| Crystal | Symmetry | Method | Result |
|---|---|---|---|
| PtSnGe | F4̄3m, cubic | DFT (PBEsol) | unit cell volume 243.5 Å³; number of atoms in the cell 12 |
| chalcopyrite ZnGeSb₂ | - | PET-OMAD-S+D3(BJ) (machine-learned potential) | unit cell volume 433.0 Å³; number of formula units Z 4; volume per atom 27.06 Å³ |
| tungsten triselenide | Pm3̄m, cubic | rev-vdW-DF2 | unit cell volume (Z = 1) 120.8 Å³; volume per atom 30.20 Å³ |
| NbI₃Br | Cmc2₁, orthorhombic | r2SCAN+D4 | unit cell volume (40 atoms) 1428 Å³ |
| NbRuSi | P6̄m2, hexagonal | HSE06 hybrid DFT | unit cell volume (Z = 1) 43.70 Å³; volume per atom 14.57 Å³ |
| SrPtSi2 | R-3m | HSE06 hybrid DFT | unit cell volume (hexagonal axes) 247.8 Å³; number of atoms in the cell 12 |
| Ge3Si5 | I-42m | DFT (PBEsol) | unit cell volume 335.1 Å³; number of atoms in the cell 16 |
| K6NaGeVO8 | P-1 | HSE06 hybrid DFT | unit cell volume (Z = 2) 611.7 Å³ |
| HfNbFe3Ru | R3m | DFT (PBEsol) | unit cell volume (hexagonal axes, 18 atoms) 246.4 Å³ |
| Cs₆Na₂Te | Fm3̄m, cubic | DFT (PBE) | unit cell volume (36 atoms) 3160 Å³ |
| KLiCoS₂ | P2₁/c, monoclinic | r2SCAN meta-GGA | unit cell volume (20 atoms) 404.6 Å³ |
| CaMgLa₄S₆ | P2/m, monoclinic | DFT (PBEsol) | unit cell volume (Z = 1) 276.7 Å³ |
| YAgW2O8 | C2/m | r2SCAN meta-GGA | unit cell volume (Z = 4) 610.1 Å³ |
| SrO2 | I4/mmm | vdW-DF3-opt2 | unit cell volume 83.10 Å³; number of formula units Z 2; volume per atom 13.85 Å³ |
| K₃LiPd₂O₆ | C2/m, monoclinic | r2SCAN meta-GGA | unit cell volume (24 atoms) 299.0 Å³ |
| CoPt₂Cu | Pmmm, orthorhombic | EAM (force field) | unit cell volume (Z = 1) 51.36 Å³; volume per atom 12.84 Å³ |
| Rb₃TlF₆ | Fm3̄m, cubic | r2SCAN0 | unit cell volume (Z = 4) 848.4 Å³ |
| CoCu | P6̄m2, hexagonal | BLYP | unit cell volume 24.17 Å³; number of atoms in the cell 2; volume per atom 12.09 Å³ |
| orthopyroxene-type manganese metagermanate | - | revPBE | unit cell volume 1057 Å³; number of formula units Z 16 |
| SrTa₃O₆ | Immm, orthorhombic | r2SCANh | unit cell volume 495.6 Å³; number of formula units Z 4 |
| CaMg₅InGa | C2/c, monoclinic | HSE06 hybrid DFT | unit cell volume 764.2 Å³; number of formula units Z 4 |
| YSc₃Al₄Ge₄ | Cm, monoclinic | DFT (PBEsol) | unit cell volume 436.0 Å³; number of atoms in the cell 24; volume per atom 18.17 Å³ |
| FeSiAl | I4mm, tetragonal | DFT (PBEsol) | unit cell volume 72.00 Å³; number of formula units Z 2; volume per atom 12.00 Å³ |
| Fr2UBr6 | Fm-3m | r2SCAN+U | unit cell volume (Z = 4) 1455 Å³ |
| LuAg(CO₃)₂ | C2/c, monoclinic | r2SCAN meta-GGA | unit cell volume 474.8 Å³; number of formula units Z 4 |
| InAuAs2 | C2/m | PET-OMat-S (machine-learned potential) | unit cell volume (8 atoms) 186.3 Å³ |
| TaW2 | P-3m1 | r2SCAN meta-GGA | unit cell volume 49.36 Å³; number of formula units Z 1 |
| K2MgSi | Cmcm | r2SCAN meta-GGA | unit cell volume 552.0 Å³; number of atoms in the cell 16 |
| Co₂Al₉ | P2₁/c, monoclinic | SevenNet-0 (machine-learned potential) | unit cell volume 330.9 Å³; number of formula units Z 2 |
| HfMnC | P6̄2m, hexagonal | DFT (PBEsol) | unit cell volume (Z = 3) 97.83 Å³ |
| BaTaInSi₂ | Cmmm, orthorhombic | DFT (PBE) | unit cell volume (Z = 4) 470.7 Å³ |
| NiAg₂Cu₂Al₅ | Cm, monoclinic | HSE03 | unit cell volume (Z = 2) 302.7 Å³; volume per atom 15.13 Å³ |